Formula, Symmetry, System, Method, Remark, Result
In(101) on SrMoO4(001) (scheelite structure), -, -, r²SCAN+rVV10, this method failed a lab check: a work of adhesion's change between two substrates, interfacial work of separation 0.38 J/m2; work of adhesion W_ad (at most 2γ_metal) 0.38 J/m2; wetting angle 105 degrees
Fe2Ir, Cmcm, -, r2SCAN meta-GGA, -, elastic constant C11 333 GPa; elastic constant C12 167 GPa; elastic constant C13 188 GPa; elastic constant C22 369 GPa; elastic constant C23 94.4 GPa; elastic constant C33 398 GPa
tetragonal Y2GeO, #122, -, r2SCAN meta-GGA, -, energy of the α-NaFeO2-type polymorph relative to this structure 56 meV/atom
RbSr2OsO5, Immm, -, r2SCAN meta-GGA, -, largest on-site spin moment (sphere-integrated) 1.22 μB
monoclinic OsC3O3I2, #12, -, r²SCAN+rVV10, -, bulk modulus K 11 GPa
Nd2Tc2O7, Fd-3m, at 300 K, r2SCAN meta-GGA, -, lattice thermal conductivity 4.6 W/m·K; phonon thermal conductivity of the isotopically pure crystal 4.6 W/m·K; lattice thermal conductivity at a grain size of 100 nm 2.7 W/m·K; thermal diffusivity α (lattice only) 1.8 mm²/s; volumetric specific heat at constant volume 2.51 MJ/(m³ K); heat-capacity-weighted relative anharmonic linewidth (% of phonon frequency) 3.2
triclinic Ac2MoSbO8, #2, -, r²SCAN+U shifted to the HSE06 gap, -, refractive index extrapolated to infinite wavelength 2.08; high-frequency dielectric constant 4.32; real refractive index (589 nm) 2.17; optical birefringence (λ → ∞) 0.214; 589 nm birefringence 0.269; Abbe value 14
monoclinic Li3Bi2PuS6, #12, -, r2SCAN meta-GGA, -, distance between the nearest lithium and sulfur atoms 2.66 angstrom; distance between the nearest bismuth and sulfur atoms 2.80 angstrom; distance between the nearest plutonium and sulfur atoms 2.80 angstrom